Simulation summary

Compound	Space group	Case	Method	Remark	Formation energy E_f [eV]
YPt2Al3	P-3m1	neutral N interstitial, 54-atom simulation cell, with respect to the elemental phases	BEEF-vdW	doubtful: it includes the strain energy of another functional's geometry	-1.02
PdPt3Sc4O14	Pmna	neutral O vacancy defect, O-rich conditions	r2SCAN meta-GGA	-	2.34